DFT results

| Formula | Space group | Case | Method | Remark | Result |
|---|---|---|---|---|---|
| Mg2Cu6Al5 | Pm-3 | - | r2SCAN | - | CIELAB lightness L* 84; a* (CIELAB colour) -3; CIELAB b* -5; chroma in the CIE L*a*b* colour space 5 |
| K2ThSnTe4 | P2/m | - | r2SCAN+rVV10 | - | K$_{0}$ 29 GPa |
| CsMg$_{4}$P$_{3}$ | #123 | - | r2SCAN+rVV10 | - | volumetric mass density 2.70 g/cm3; energy relative to competing phases -1 meV atom⁻¹; energy of cohesion 3.15 eV/atom |
| cubic CuCl(111)A/trigonal SnSe$_{2}$(0001) | - | - | r2SCAN+rVV10 | - | ideal work of separation (W$_{sep}$) 0.52 J/m²; shortest distance across the interface 2.32 Å; interface dipole -0.64 eV |
| Ru$_{5}$TaV$_{4}$ | #123 | - | r2SCAN | - | net spin moment with SOC 1.51 μB per formula unit |
| La4N2Te2Se | C2/m | at 600 K | r2SCAN+rVV10 | - | lattice thermal conductivity 1.5 W m⁻¹ K⁻¹; lattice thermal conductivity κ$_{l}$ in the absence of isotopic disorder 1.5 W m⁻¹ K⁻¹; κ$_{L}$ at 100 nm grain size 1.3 W m⁻¹ K⁻¹; lattice component of thermal diffusivity 0.99 mm²/s; constant-volume heat capacity 1.48 MJ/(m³ K); heat-capacity-weighted relative anharmonic linewidth (% of phonon frequency) 3.2 |
| amorphous AlMgO (atomic ratio Al:Mg:O = 28.6:14.3:57.1) | - | F interstitial defect (F$_{i}$), avg. over sites | HSE06 | this method failed its lab check; a learned potential made the glass | (0/−) acceptor level above the valence band 0.86 eV; (0/−) acceptor level below the conduction band 4.32 eV |
| Cu$_{2}$O$_{24}$P$_{6}$SbV$_{3}$ | #1 | - | r2SCAN+U | - | Sb 5p orbital occupancy per atom 1.1; centroid of the occupied Sb 5p PDOS (E$_{F}$ = 0) -9.06 eV; P 3p orbital occupancy per atom 1.0; centroid of the occupied P 3p PDOS (E$_{F}$ = 0) -7.08 eV; O 2p orbital occupancy per atom 5.0; centroid of the occupied O 2p PDOS (E$_{F}$ = 0) -4.88 eV |